Simulation summary

Rh3CuZn2 (space group Cmmm) by r²SCAN -> NN Rh–Cu separation 2.56 angstrom, NN Rh–Zn separation 2.57 angstrom
RbSrHgCl5 (space group C2/c) by r2SCAN+rVV10 -> NN Hg–Cl separation 2.50 angstrom, NN Sr–Cl separation 2.77 angstrom, NN Rb–Cl separation 3.18 angstrom
Ag2Au (space group I4/mmm) by r²SCAN -> shortest Ag–Ag distance 2.89 angstrom, shortest Au–Au distance 2.89 angstrom
Rh7Bi4S4 (space group C2/m) by r²SCAN -> NN Rh–S separation 2.32 angstrom, NN Rh–Bi separation 2.65 angstrom
Sc3Ni8Ga (space group R3m) by r²SCAN -> shortest Ni–Ni distance 2.38 angstrom, NN Ni–Ga separation 2.70 angstrom, NN Sc–Ni separation 2.72 angstrom
SrCu2(BO3)2 (space group I4/mcm) by r²SCAN -> NN B–O separation 1.36 angstrom, NN Cu–O separation 1.92 angstrom, NN Sr–O separation 2.63 angstrom
MgAu5Zn6 (space group Immm) by r²SCAN -> NN Au–Zn separation 2.66 angstrom, NN Mg–Au separation 2.85 angstrom
Zr2CuAl3 (space group P6/mmm) by r²SCAN -> NN Cu–Al separation 2.42 angstrom, NN Zr–Al separation 2.94 angstrom
C16H20MnN6O8 (space group P-1) by r2SCAN+rVV10 -> NN O–H separation 0.97 angstrom, NN N–H separation 1.04 angstrom, NN C–H separation 1.08 angstrom, NN C–O separation 1.26 angstrom, NN C–N separation 1.32 angstrom, shortest C–C distance 1.37 angstrom
Rb2CaPbSb2 (space group Ibam) by r2SCAN+rVV10 -> NN Ca–Sb separation 3.15 angstrom, NN Pb–Sb separation 3.24 angstrom, NN Rb–Sb separation 3.73 angstrom
BaNiCuSi (space group P6_3mc) by r²SCAN -> NN Ni–Si separation 2.37 angstrom, NN Cu–Si separation 2.40 angstrom, NN Ba–Cu separation 3.14 angstrom
NaTl2PuI6 (space group R3) by r2SCAN+U -> NN Pu–I separation 3.11 angstrom, NN Na–I separation 3.18 angstrom, NN Tl–I separation 3.53 angstrom
Cr3Am(BO3)4 (space group C2) by r2SCAN+U -> NN B–O separation 1.36 angstrom, NN Cr–O separation 1.94 angstrom, NN Am–O separation 2.38 angstrom
InSn2VCl8 (space group P-1) by r2SCAN+U+rVV10 -> NN V–Cl separation 2.35 angstrom, NN Sn–Cl separation 2.61 angstrom, NN In–Cl separation 3.08 angstrom
Sr4Cu3Mn2O4S4 (space group Ibam) by r²SCAN -> NN Mn–O separation 1.98 angstrom, NN Cu–S separation 2.39 angstrom, NN Sr–O separation 2.61 angstrom
Ba6Ga5O (space group R-3c) by r²SCAN -> shortest Ga–Ga distance 2.72 angstrom, NN Ba–O separation 2.76 angstrom
rock-salt CsCl (space group Fm-3m) by r2SCAN+rVV10 -> NN Cs–Cl separation 3.46 angstrom
C13H18N2O2S (space group P-1) by r2SCAN+rVV10 -> NN H–N separation 1.02 angstrom, NN C–H separation 1.08 angstrom, NN C–N separation 1.28 angstrom, shortest C–C distance 1.39 angstrom, NN O–S separation 1.43 angstrom
Cs2KMoF6 (space group Fm-3m) by r2SCAN+U -> NN Mo–F separation 2.07 angstrom, NN K–F separation 2.54 angstrom, NN Cs–F separation 3.27 angstrom
CuMgSnS4 (space group Imma) by r²SCAN -> NN Cu–S separation 2.27 angstrom, NN Sn–S separation 2.53 angstrom, NN Mg–S separation 2.55 angstrom
Y3SbSe2 (space group P-3m1) by r2SCAN+rVV10 -> NN Y–Se separation 2.90 angstrom, NN Y–Sb separation 3.02 angstrom
Tl3ScU2Se6 (space group C2/m) by r2SCAN+rVV10 -> NN Sc–Se separation 2.75 angstrom, NN U–Se separation 2.92 angstrom, NN Tl–Se separation 3.26 angstrom
V4MoAl (space group P4/mmm) by r²SCAN -> shortest V–V distance 2.59 angstrom, NN V–Mo separation 2.65 angstrom, NN V–Al separation 2.70 angstrom
CsLi2Cd2F7 (space group Imm2) by r²SCAN -> NN Li–F separation 2.03 angstrom, NN Cd–F separation 2.19 angstrom, NN Cs–F separation 3.11 angstrom